Simulation summary

formula & space group & method & remark & result \\
\hline
Cd$_{3}$MgPt$_{6}$Si$_{2}$ & No. 160 & DFT (r2SCAN) & - & volume of the conventional unit cell (hexagonal axes) 594.9 Å³; number of formula units Z 3 \\
Ti2PtSi2 & Immm & TM & - & volume of the conventional unit cell 147.8 Å³; number of atoms in the cell 10 \\
CaNi2O4 & Imma & r2SCAN+U & - & volume of the conventional unit cell 322.3 Å³; number of formula units Z 4 \\
Ba$_{3}$O$_{6}$PbRh & No. 167 & DFT (r2SCAN) & - & volume of the conventional unit cell (hexagonal axes) 1096 Å³; number of formula units Z 6 \\
Li$_{4}$P$_{3}$YZn & No. 160 & r2SCAN+rVV10 & - & volume of the conventional unit cell (hexagonal axes) 429.6 Å³; number of atoms in the cell 27; volume per atom 15.91 Å³ \\
AlAs$_{2}$Tl & No. 123 & DFT (r2SCAN) & doubtful: it relaxed to a cell whose proportions differ from the given one's by over 8% & volume of the conventional unit cell (Z = 1) 90.04 Å³ \\
Au$_{4}$Ti & No. 62 & DFT (r2SCAN) & - & volume of the conventional unit cell 339.9 Å³; number of atoms in the cell 20 \\
Mg$_{4}$O$_{5}$V & No. 87 & r2SCAN+U & - & volume of the conventional unit cell (Z = 2) 189.8 Å³ \\
Ba$_{4}$O$_{5}$Pb & No. 139 & WC & - & volume of the conventional unit cell (Z = 2) 402.3 Å³ \\
Rb5Co2S5 & P21/m & DFT (r2SCAN) & - & volume of the conventional unit cell 768.0 Å³; number of formula units Z 2 \\
Er$_{2}$SrTe$_{4}$ & No. 10 & r2SCAN+rVV10 & - & volume of the conventional unit cell 249.3 Å³; number of formula units Z 1 \\
K$_{2}$MoO$_{4}$ & No. 12 & DFT (r2SCAN) & - & volume of the conventional unit cell 506.9 Å³; number of formula units Z 4 \\
BiPt$_{2}$Y$_{5}$ & No. 140 & DFT-PBEsol & - & volume of the conventional unit cell (Z = 4) 810.8 Å³; volume per atom 25.34 Å³ \\
Cu$_{2}$HgSe$_{4}$Si & No. 121 & DFT (r2SCAN) & - & volume of the conventional unit cell (16 atoms) 360.2 Å³ \\
Zn3Sb2P4 & P-43m & optB88-vdW & - & volume of the conventional unit cell (Z = 1) 223.8 Å³; volume per atom 24.87 Å³ \\
hcp Ti & - & PET-OMAD-S (machine-learned potential) & - & volume of the conventional unit cell (2 atoms) 33.42 Å³ \\
InSc3Ag2 & P4/mmm & hybrid DFT (HSE06) & - & volume of the conventional unit cell 126.1 Å³; number of atoms in the cell 6; volume per atom 21.02 Å³ \\
Al$_{2}$GaSb$_{3}$ & No. 119 & PET-MAD-S 1.6 (machine-learned potential) & - & volume of the conventional unit cell 352.1 Å³; number of formula units Z 2 \\
BeK$_{2}$O$_{2}$ & No. 14 & DFT-PBEsol & - & volume of the conventional unit cell (Z = 4) 316.1 Å³ \\
Al$_{3}$CuMo$_{4}$ & No. 156 & SevenNet-l3i5 (machine-learned potential) & - & volume of the conventional unit cell (8 atoms) 125.6 Å³ \\
Cu$_{4}$SiSr & No. 65 & DFT (r2SCAN) & - & volume of the conventional unit cell 188.0 Å³; number of formula units Z 2; volume per atom 15.67 Å³ \\
Au$_{3}$Cu & No. 123 & SevenNet-l3i5 (machine-learned potential) & - & volume of the conventional unit cell 66.30 Å³; number of formula units Z 1 \\
PbRh$_{10}$Sn & No. 12 & DFT-PBEsol & doubtful: it relaxed to a cell whose proportions differ from the given one's by over 8% & volume of the conventional unit cell 351.2 Å³; number of formula units Z 2 \\
Ag$_{2}$As$_{6}$Si$_{3}$Sn$_{2}$ & No. 121 & DFT (r2SCAN) & - & volume of the conventional unit cell 1206 Å³; number of atoms in the cell 52 \\